Computed values

When Zr2LaNaO6 (space group P4/mmm) is calculated with PBE+U, the unit cell volume is 141.5 Å³ and the number of atoms in the cell is 10. When niobium indium carbide MAX phase (space group P63/mmc) is calculated with r2SCAN, the unit cell volume is 126.6 Å³, the number of atoms in the cell is 8 and the volume per atom is 15.82 Å³. When rutile (titanium dioxide) is calculated with LDA, the unit cell volume is 60.50 Å³, the number of atoms in the cell is 6 and the volume per atom is 10.08 Å³. When V5Sr6O15 (space group P1) is calculated with PBE+U, the unit cell volume is 362.4 Å³ and the number of formula units Z is 1. We ran r²SCAN+D4 on CaGa3Al (space group I4mm) and found that its unit cell volume is 199.2 Å³ and its number of formula units Z is 2. We ran SevenNet-l3i5 (machine-learned potential) on Au2Pd6Pt (space group C2/m) and found that its unit cell volume (18 atoms) is 288.3 Å³. We ran rev-vdW-DF2 on SiSSe (space group P21/c) and found that its unit cell volume is 298.3 Å³ and its number of atoms in the cell is 12. When SnZn3Ti4 (space group Pmma) is calculated with r2SCAN, the unit cell volume (16 atoms) is 261.6 Å³. When TiScSrBaO6 (space group F-43m) is calculated with vdW-DF-cx, the unit cell volume is 526.6 Å³ and the number of atoms in the cell is 40. We ran r²SCAN+D3(BJ) on SbO2At (space group Cmcm) and found that its unit cell volume (Z = 4) is 322.9 Å³. When Mo2SrSi2C (space group P4/mmm) is calculated with r2SCAN, the unit cell volume is 99.30 Å³, the number of formula units Z is 1 and the volume per atom is 16.55 Å³. When Mg3NiSb (space group P2) is calculated with r²SCAN+rVV10, the unit cell volume (Z = 14) is 1522 Å³. When LaTa2Ge2 (space group I4/mmm) is calculated with MACE-MPA-0 (machine-learned potential), the unit cell volume is 210.1 Å³, the number of formula units Z is 2 and the volume per atom is 21.01 Å³. When KRb3Ag4Se4 (space group I4mm) is calculated with r²SCANh, the unit cell volume is 665.8 Å³ and the number of formula units Z is 2. When Li2MgZnAs2 (space group P-4m2) is calculated with HSE06, the unit cell volume is 110.9 Å³, the number of formula units Z is 1 and the volume per atom is 18.48 Å³. When cubic zirconium nitride is calculated with SCAN, the unit cell volume (8 atoms) is 95.73 Å³ and the volume per atom is 11.97 Å³. When HfPo (space group P63/mmc) is calculated with PBEsol, the unit cell volume is 99.92 Å³ and the number of formula units Z is 2. We ran OFR2 on MoSi2C3 (space group P3m1) and found that its unit cell volume is 67.30 Å³ and its number of formula units Z is 1. We ran r2SCAN on MgCa2O3 (space group Cmc21) and found that its unit cell volume is 1895 Å³, its number of atoms in the cell is 144 and its volume per atom is 13.16 Å³. We ran r2SCAN on CrPd2Rh (space group P4/mmm) (remark: doubtful) and found that its unit cell volume is 57.69 Å³ and its number of formula units Z is 1. When TlNaCs2Br6 (space group Fm-3m) is calculated with r²SCAN+rVV10, the unit cell volume (Z = 4) is 1389 Å³. We ran TM on NaK2RbCl4 (space group P2/m) and found that its unit cell volume is 235.3 Å³ and its number of formula units Z is 1. When Hf2MoAu (space group P4/mmm) is calculated with r2SCAN, the unit cell volume (4 atoms) is 74.88 Å³. We ran HSE06 on Al3B2As5 (space group Imm2) and found that its unit cell volume (20 atoms) is 376.4 Å³.